Calculated properties

| compound | space group | method | remark | result |
|---|---|---|---|---|
| VTaO4 | P2/c, No. 13 | r2SCAN | - | volume of the unit cell 130.7 Å³; number of atoms in the cell 12 |
| Cs2InAuBr6 | Fm-3m, No. 225 | PBEsol | - | volume of the conventional unit cell 1299 Å³; number of formula units Z 4; volume per atom 32.49 Å³ |
| platinum(II) sulfate | I-4, No. 82 | PBEsol | - | volume of the conventional unit cell 145.9 Å³; number of atoms in the cell 12 |
| Zr2Al | I4/mcm | HSE06 | - | cell volume V (Z = 4) 251.7 Å³; volume per atom 20.98 Å³ |
| HfCu2 | I4/mmm, No. 139 | SevenNet-0 (machine-learned potential) | - | cell volume V 91.55 Å³; number of formula units Z 2 |
| PbSnZn2Te4 | C2/m, No. 12 | HSE06 | - | cell volume (Z = 2) 451.0 Å³ |
| Zr5CoSb3 | P63/mcm | r²SCAN+rVV10 | - | conventional cell volume (18 atoms) 368.8 Å³ |
| BaNb2O5 | I4_1/amd, No. 141 | PBEsol | - | conventional cell volume (32 atoms) 404.8 Å³; volume per atom 12.65 Å³ |
| ordered AlP0.5As0.5 | Pmc2_1, No. 26 | r2SCAN | - | volume of the unit cell 173.1 Å³; number of atoms in the cell 8 |
| Pt2As2O7 | Fd-3m, No. 227 | r2SCAN | - | unit cell volume 998.8 Å³; number of formula units Z 8; volume per atom 11.35 Å³ |
| ZrCuGa | P-6m2, No. 187 | PBEsol | - | unit cell volume 96.86 Å³; number of formula units Z 2; volume per atom 16.14 Å³ |
| cerium pyrosilicate | P2_1/c, No. 14 | r²SCAN+U | - | cell volume (Z = 4) 621.7 Å³ |
| BiSbAlS4Br | Cm | LDA | - | unit-cell volume 352.5 Å³; number of atoms in the cell 16; volume per atom 22.03 Å³ |
| SrPdNi4 | P-6m2, No. 187 | PET-OMat-S (machine-learned potential) | - | unit cell volume (6 atoms) 92.49 Å³; volume per atom 15.42 Å³ |
| BaLa2Se4 | I-42d, No. 122 | r²SCAN+rVV10 | - | unit cell volume (Z = 4) 794.4 Å³ |
| ordered Hg0.5Cd0.5O | C2/m, No. 12 | r²SCAN+D4 | - | unit-cell volume (8 atoms) 123.2 Å³ |
| AgI | Cmme | PET-OMAD-S+D3(BJ) (machine-learned potential) | doubtful: it relaxed to a cell whose proportions differ from the given one's by over 8% | cell volume (Z = 4) 235.0 Å³ |
| Ag12InAl3 | P4/mmm, No. 123 | r2SCAN | - | unit cell volume 273.1 Å³; number of formula units Z 1 |
| Zn2SnSiAs4 | I-42m | LDA | - | unit cell volume 359.5 Å³; number of atoms in the cell 16; volume per atom 22.47 Å³ |
| beta-molybdenum(IV) telluride | - | r²SCAN+D4 | - | unit-cell volume (12 atoms) 315.6 Å³ |
| CaSn2S3 | I4/mmm, No. 139 | MN15 | - | conventional cell volume 294.5 Å³; number of atoms in the cell 12 |
| ZrAuZn | Amm2, No. 38 | r2SCAN | - | volume of the unit cell (Z = 2) 106.1 Å³; volume per atom 17.68 Å³ |
| ScZr2Cu2 | I4/mmm, No. 139 | PBEsol | - | cell volume 178.1 Å³; number of formula units Z 2 |
| Co7Ag | Fmm2, No. 42 | EAM (force field) | - | conventional cell volume 383.4 Å³; number of atoms in the cell 32 |